First-principles data

According to r2SCAN meta-GGA, trigonal Cu2Al3 [P-3m1] has a DOS at the Fermi level of 0.19 per eV per atom. According to r2SCAN meta-GGA, orthorhombic Ti3Pt4Si4 [Immm] has a DOS at the Fermi level of 0.49 per eV per atom. According to r2SCAN+rVV10, rhombohedral Y8Te3Se3S [R-3m] has a DOS at the Fermi level of 0.33 per eV per atom. At the r2SCAN meta-GGA level, AcPtH2 [R-3m] shows a DOS at the Fermi level of 0.33 per eV per atom. At the r2SCAN meta-GGA level, tetragonal Ti5RuZn4 [P4/mmm] shows a DOS at the Fermi level of 0.32 per eV per atom. At the r2SCAN meta-GGA level, tetragonal Nb5GaSb2 [I4/mcm] shows a DOS at the Fermi level of 0.45 per eV per atom. According to r2SCAN meta-GGA, monoclinic Li2Cr3PaN6 [C2/m] has a DOS at the Fermi level of 0.21 per eV per atom. At the r2SCAN meta-GGA level, tetragonal PaIrPd2 [P4/mmm] shows a DOS at the Fermi level of 0.21 per eV per atom. According to r2SCAN meta-GGA, orthorhombic NbCuGa [Amm2] has a DOS at the Fermi level of 0.36 per eV per atom. At the r2SCAN+U level, trigonal NiFeIrO6 [P-31c] shows a DOS at the Fermi level of 0.36 per eV per atom. According to r2SCAN meta-GGA, tetragonal V5Fe4Co [P4/mmm] has a DOS at the Fermi level of 0.84 per eV per atom. At the r2SCAN meta-GGA level, rhombohedral Ba2Ag5Au12 [R-3m] shows a DOS at the Fermi level of 0.22 per eV per atom. According to r2SCAN meta-GGA, tetragonal Hf2CoZn [P4/mmm] has a DOS at the Fermi level of 0.76 per eV per atom. According to r2SCAN meta-GGA, AuZnSn2 [R3m] has a DOS at the Fermi level of 0.40 per eV per atom. At the r2SCAN meta-GGA level, tetragonal Eu3Ta2N6 [I4/mmm] shows a DOS at the Fermi level of 0.71 per eV per atom. At the r2SCAN meta-GGA level, cubic Hf4Ru7Si6 [Im-3m] shows a DOS at the Fermi level of 0.38 per eV per atom. At the r2SCAN+rVV10 level, Ba12Pd5Cu [C2/m] shows a DOS at the Fermi level of 0.59 per eV per atom. According to r2SCAN meta-GGA, Sr2PdPt4Sn3 [P-4m2] has a DOS at the Fermi level of 0.50 per eV per atom. At the r2SCAN meta-GGA level, tetragonal Sr2Pd4Zn3Sn [P-4m2] shows a DOS at the Fermi level of 0.40 per eV per atom. At the r2SCAN meta-GGA level, tetragonal Ti2Ni2RhPtAl2 [P-4m2] shows a DOS at the Fermi level of 0.36 per eV per atom. At the r2SCAN meta-GGA level, tetragonal Y5Ga2As [I4/mcm] shows a DOS at the Fermi level of 0.65 per eV per atom. According to r2SCAN+rVV10, tetragonal AgGa2Te4 [P-42m] has a DOS at the Fermi level of 0.43 per eV per atom. According to r2SCAN meta-GGA, monoclinic YAuSi3 [P2/m] has a DOS at the Fermi level of 0.25 per eV per atom. According to r2SCAN+rVV10, monoclinic CrTiTe4 [C2/m] has a DOS at the Fermi level of 0.35 per eV per atom.